First-principles data

r2SCAN predicts that hexagonal Ga$_{5}$PtSc$_{3}$ [P-62m, No. 189] has a plasma frequency of 2.6 eV, a v$_{F}$,rms of 0.44 ×10⁶ m/s, a logarithmic average phonon frequency ω$_{log}$ of 19 meV, a λ-weighted rms phonon frequency √⟨ω²⟩ of 22 meV, a product λ⟨ω²⟩ of electron-phonon coupling strength and mean-square phonon energy of 81 meV² and a λ-weighted median phonon energy of 22 meV.

r2SCAN predicts that orthorhombic GaLa$_{2}$P [Cmcm, No. 63] has a plasma frequency of 2.3 eV, a v$_{F}$,rms of 0.34 ×10⁶ m/s, a DOS at E$_{F}$ summed over both spin channels of 0.47 per eV per atom, an EPC constant λ of 0.34, a λ$_{tr}$ of 0.40 and a λ$_{tr}$-weighted median phonon energy of 12 meV.

PBEsol gives Sc5Rh4Si10 [P4/mbm] a plasma frequency of 3.0 eV, a v$_{F}$,rms of 0.36 ×10⁶ m/s, a DOS at E$_{F}$ summed over both spin channels of 0.41 per eV per atom, an EPC constant λ of 0.79, a λ$_{tr}$ of 0.84 and a λ$_{tr}$-weighted median phonon energy of 15 meV.

r2SCAN gives hexagonal AlTa$_{3}$C$_{2}$ [P6$_{3}$/mmc, No. 194] a plasma frequency along the a axis of 1.8 eV and a ħω_p,c of 1.5 eV.